PET-OMat-S+D3(BJ) (machine-learned potential) gives Al4SSe3 (space group No. 160) a cell volume V (hexagonal axes) of 568.3 Å³ and a number of formula units Z of 3.
HSE06 gives La2MgNTl (space group No. 123) a cell volume V of 119.4 Å³ and a number of atoms in the cell of 5.